Simulation summary

Cr2Ta2C3 [C2/m] / PBEsol / volume of the conventional unit cell 149.1 Å³ / number of formula units Z 2